{"formula": "V3CrO7", "sg": "P-1, No. 2", "xc": "r2SCAN+U", "volume of the unit cell [Å³]": 220.9, "number of formula units Z": 2}
{"formula": "jeppeite (K2Ti6O13)", "sg": "C2/m", "xc": "BLYP", "volume of the unit cell [Å³]": 562.0, "number of formula units Z": 2, "volume per atom [Å³]": 13.38}
{"formula": "ZnSe", "sg": "P3m1, No. 156", "xc": "Stillinger-Weber (force field)", "volume of the unit cell [Å³]": 364.4, "number of atoms in the cell": 16}
{"formula": "AuTl3TeO5", "sg": "P-1, No. 2", "xc": "r2SCAN+rVV10", "volume of the unit cell [Å³]": 342.0, "number of atoms in the cell": 20, "volume per atom [Å³]": 17.10}
{"formula": "Cu6PdPt", "sg": "P4/mmm, No. 123", "xc": "MACE-MPA-0 (machine-learned potential)", "volume of the unit cell [Å³]": 103.6, "number of formula units Z": 1}
{"formula": "Ag5HfMg4", "sg": "P4/mmm, No. 123", "xc": "PBEsol", "volume of the unit cell (10 atoms) [Å³]": 179.0}
{"formula": "Gd2Cr2C3", "sg": "C2/m", "xc": "r2SCAN", "volume of the unit cell [Å³]": 193.1, "number of atoms in the cell": 14}
{"formula": "Hg4Sn2S4TeSe", "sg": "Amm2", "xc": "PBE", "volume of the unit cell [Å³]": 595.4, "number of formula units Z": 2}
{"formula": "TiAl", "sg": "P-6m2", "xc": "r2SCAN", "volume of the unit cell [Å³]": 33.12, "number of atoms in the cell": 2}
{"formula": "Ni3PtFe", "sg": "Cm, No. 8", "xc": "MACE-MPA-0 (machine-learned potential)", "volume of the unit cell (10 atoms) [Å³]": 124.1, "volume per atom [Å³]": 12.41}
{"formula": "TiAu4", "sg": "I4/m", "xc": "r2SCAN", "volume of the unit cell (10 atoms) [Å³]": 169.6, "volume per atom [Å³]": 16.96}
{"formula": "SnCdSi2O6", "sg": "C2/c, No. 15", "xc": "PBEsol", "volume of the unit cell [Å³]": 513.4, "number of formula units Z": 4}